At the r2SCAN+rVV10 level, triclinic C₅H₉N₂NaO₆ (P1̄) shows an elastic constant C44 of 3.1 GPa, an elastic constant C55 of 9.0 GPa, an elastic constant C66 of 6.6 GPa, an elastic constant C14 of -2.0 GPa, an elastic constant C15 of 2.6 GPa and an elastic constant C16 of -9.1 GPa.

At the r2SCAN+rVV10 level, monoclinic Mn1 Se5 (P2/m) shows an average Bader volume per Mn atom of 10.3 Å³ and an average Bader volume per Se atom of 25.1 Å³.

According to DFT-r2SCAN, rhombohedral Al3 Ru4 Si1 (R3̄m) has a volume-normalised absorption cross-section of a small spherical particle in water over 400–700 nm of 21 μm²/μm³ and a volume-normalised absorption cross-section of a small spherical particle in water over 700–1350 nm of 7.5 μm²/μm³.

At the r2SCAN+rVV10 level, orthorhombic AlInN₂(110) [wurtzite (10-10)]/monoclinic GeS₂(001) shows an interfacial work of separation of 0.62 J/m², a minimum interfacial distance of 1.90 Å and an interface dipole (ID) of -0.05 eV.